DFT results

crystal, symmetry, system, theory, remark, result
Ga₃Zn₅, #123, -, DFT-r2SCAN, -, closest Zn–Zn contact distance 2.70 angstrom; closest Ga–Ga contact distance 2.79 angstrom
MoSc₃N₄, #13, -, r2SCAN+rVV10, -, D_calc 5.50 g/cc; energy above the convex hull of competing phases -10 meV/atom; cohesive energy of the solid 6.58 eV atom⁻¹
IrKS₂, #166, -, DFT-r2SCAN, -, Ir–S nearest-neighbor distance 2.41 angstrom; K–S nearest-neighbor distance 3.10 angstrom
Au₂Ag₂CaBa, #164, -, DFT-r2SCAN, -, shear modulus μ 18.9 GPa; elastic modulus (E) 50.6 GPa; Poisson's ratio 0.34; D_calc 8.46 g/cc; bulk modulus 49.5 GPa; universal anisotropy index A^U 0.42
AlPt₄La, #65, -, DFT-r2SCAN, -, bulk modulus 173 GPa
β-Tl₂TeO₃, -, self-trapped hole polaron, r2SCAN+rVV10, -, trapping energy E_trap 0.35 eV; energy level above the valence band maximum 1.17 eV; strain energy of the distorted lattice 0.82 eV; migration barrier 0.19 eV
Fe₅O₈, #14, -, r2SCAN+U, -, net spin moment 0.00 μ_B/atom
HfTa5Nb6, Immm, -, DFT-r2SCAN, -, DOS at the Fermi level 1.39 per eV per atom
RbYO2, R-3m, "Y on Rb's site, in the growth that favours it most", r2SCAN with HSE06 band edges, further charges may be stable, midgap formation energy 0.75 eV
3C-Ag(110)/orthorhombic Ag₂O₃(010), -, -, r2SCAN+rVV10, this method failed a lab check: work of separation, ideal work of separation 2.51 J/m²
Sc2Ir3PdSi4, P-4m2, -, SevenNet-0 (machine-learned potential), -, lowest ω_opt(Γ) (< 0 if imaginary) 37.05 cm⁻¹
GaMg₂, #189, using the Mg₂Si cell parameters, TM, doubtful, density of states within about 0.2 eV of the Fermi energy 0.484 states/eV per atom
ordered Hf₀.₂₅Zr₀.₇₅O₂, #121, "N_O, Wyckoff position 8i (0.25, 0.25, 0.85)", DFT-HSE06, further charges may be stable, ε(3+/+) − E_v 1.99 eV; E_c − ε(3+/+) 3.85 eV; ε(+/-) − E_v 2.46 eV; E_c − ε(+/-) 3.38 eV
AlIrSi, #31, -, DFT-r2SCAN, -, bulk modulus 201 GPa
In₂IrBa₈, #12, -, DFT-r2SCAN, -, E_form -0.28 eV atom⁻¹
Ag5Au2Ga2, C2/m, -, DFT-r2SCAN, "metallic, and in good metals electrons carry most of the heat", K/G 5.23; longitudinal acoustic velocity 3.35 km/s; transverse elastic wave velocity v_t 1.31 km/s; average sound velocity 1.48 km/s; characteristic Debye temperature Θ 169 K; minimum lattice thermal conductivity κ_min 0.49 W m-1 K-1